Calculated properties

AgAu2 (Immm, orthorhombic) / EAM (force field) / unit cell volume (6 atoms) 100.7 Å³
ordered PbZr0.5Ti0.5O3 (I4mm, tetragonal) / DFT-r2SCAN / unit cell volume 271.8 Å³ / number of atoms in the cell 20
MoAl7 (P2/m) / PET-OMAD-S (machine-learned potential) / unit cell volume 124.8 Å³ / number of formula units Z 1
Se (Pmma) / PET-OMAD-S (machine-learned potential) / unit cell volume (4 atoms) 87.37 Å³ / volume per atom 21.84 Å³
UAgBa2O6 (I4/mmm, tetragonal) / r2SCAN+U / unit cell volume 321.8 Å³ / number of atoms in the cell 20
AgMgSr (Pnma, orthorhombic) / vdW-DF-cx / unit cell volume (12 atoms) 324.7 Å³
V5C4 (I4/m, tetragonal) / DFT-r2SCAN / unit cell volume 176.4 Å³ / number of formula units Z 2 / volume per atom 9.800 Å³
BiAl2Ni3 (P-6m2, hexagonal) / DFT-r2SCAN / unit cell volume (Z = 1) 93.56 Å³
ZnBN (R-3m, rhombohedral) / r2SCAN+rVV10 / unit cell volume (hexagonal axes, 36 atoms) 392.4 Å³
Co4C (Pm-3m, cubic) / DFT-r2SCAN / unit cell volume (Z = 1) 51.00 Å³ / volume per atom 10.20 Å³
FeLaSi3 (I4mm, tetragonal) / DFT-r2SCAN / unit cell volume (10 atoms) 169.3 Å³
GaNi2Hf (Fm-3m, cubic) / r2SCAN+rVV10 / unit cell volume 215.8 Å³ / number of atoms in the cell 16 / volume per atom 13.49 Å³
Ga5Hf3 (Pmmm, orthorhombic) / DFT-PBEsol / unit cell volume (Z = 1) 137.6 Å³
AgInSiSe4 (I-4) / r2SCAN-L / unit cell volume (Z = 2) 366.2 Å³
Hf4WCr (P4/mmm) / DFT-PBEsol / unit cell volume (Z = 1) 111.3 Å³ / volume per atom 18.55 Å³
B1 silver monofluoride / r2SCAN+rVV10 / unit cell volume 116.7 Å³ / number of atoms in the cell 8